Calculated properties

Compound & Symmetry & Case & Theory & Remark & Result \\
\hline
In₆Se₇ & No. 11 & temperature: 300 K & r²SCAN+rVV10 & - & third- to second-order force ratio F_3/F_2 in percent at classical thermal displacements 20; 4ph percentage of the scattering rate of heat-carrying modes 15; coherence contribution to lattice thermal conductivity in percent 42 \\
Ti₇Zn₂In₃ & No. 69 & - & r²SCAN & - & G 47.1 GPa; E 123 GPa; Poisson ratio 0.30; volumetric mass density 6.29 g/cm^3; bulk modulus B 102 GPa; universal anisotropy index A^U 3.7 \\
BeSiAsP & No. 24 & - & r²SCAN & - & root-mean-square displacement of Be along one axis at 298 K 0.088 Å; root-mean-square displacement of Si along one axis at 298 K 0.074 Å; root-mean-square displacement of As along one axis at 298 K 0.073 Å; root-mean-square displacement of P along one axis at 298 K 0.074 Å \\
SrCaTeSe & R3m & Te vacancy & HSE & further charges may be stable & charge-state transition level (2+/+) referenced to the VBM 1.26 eV; charge-state transition level (2+/+) under the CBM 1.15 eV; charge-state transition level (+/0) referenced to the VBM 2.09 eV; charge-state transition level (+/0) under the CBM 0.32 eV \\
RhPdIn2 & P4/mmm & - & r²SCAN & - & K_0 152 GPa \\
Pt₃Cu₂Au & No. 70 & - & r²SCAN & - & L* (CIELAB colour) 85; redness (a*) 1; color parameter b* 4; chroma C* 4 \\
Ag₃SbSe₂S₂ & No. 5 & - & HSE06 with spin–orbit coupling & - & S (undoped, highest-σ direction, 600 K) -272 μV/K; S (undoped, highest-σ direction, 900 K) -270 μV/K; thermoelectric power of the undoped crystal along its second-best conducting axis at 600 K -446 μV/K; thermoelectric power of the undoped crystal along its second-best conducting axis at 900 K -297 μV/K; undoped Seebeck coefficient along the third-best conducting direction at 600 K -743 μV/K; undoped Seebeck coefficient along the third-best conducting direction at 900 K -504 μV/K \\
Tl₃Pu₂O₇ & No. 65 & - & r²SCAN+rVV10 & - & bare plasma frequency ω_pl 1.28 eV; RMS Fermi velocity 1.89 ×10⁵ m/s; λ × ρ_0 58.9 ×10⁻¹⁶ Ω m²; minimum plasma frequency 0.04 eV; highest plasma frequency ω_p in any direction 1.94 eV; resistivity–mean free path product along the best axis 26.2 ×10⁻¹⁶ Ω m² \\
HgZn₂S₂Se & No. 156 & - & Stillinger-Weber (force field) & - & shear modulus (VRH average) 30.61 GPa; modulus of elasticity (Hill average) 81.10 GPa; elastic tensor component C11 116.5 GPa; elastic tensor component C12 55.66 GPa; elastic tensor component C13 54.41 GPa; elastic tensor component C33 133.4 GPa \\
Ga₂TeS₂ (110) surface & No. 109 & Ga termination above half a plane of S and Te, from the bulk band edges & r²SCAN+rVV10 & - & conduction band minimum below the vacuum level 3.38 eV \\
In3SCl7 & P3m1 & - & r²SCAN+rVV10 shifted to the HSE06 gap & - & refractive index for 589 nm light polarised normal to the c axis 1.99; n_c(589 nm) 1.95 \\
Na₄CrSbO₆ & No. 5 & - & r²SCAN+U & - & G 69.2 GPa; E 170 GPa; Poisson ratio 0.23; volumetric mass density 4.46 g/cm^3; bulk modulus B 101 GPa; universal anisotropy index A^U 0.47 \\